First-principles data

r²SCAN run on Cs3LaAc2O6 [C2/m] finished: electron density of states mass = 1.2 m_e, effective density of conduction states at 300 K = 3.4e+19 per cm³, distance to the next conduction band = 0.78 eV, hole mass = 1.2 m_e, hole density of states mass = 3.9 m_e, effective density of valence states at 300 K = 1.9e+20 per cm³
r²SCAN run on Cu2ZnGeTe2S2 [C2] finished: electron density of states mass = 0.19 m_e, effective density of conduction states at 300 K = 2.1e+18 per cm³, distance to the next conduction band = 1.26 eV, hole mass = 0.81 m_e, hole density of states mass = 1.5 m_e, effective density of valence states at 300 K = 4.7e+19 per cm³